compound & space group & theory & remark & energy of mixing from Li2O and Na2O in the Fm-3m structure [meV/atom] \\
\hline
Li₅Na₃O₄ & P-43m, No. 215 & PET-OMAD-S (machine-learned potential) & doubtful: the cell and its end members may not have kept one structure & 134.6 \\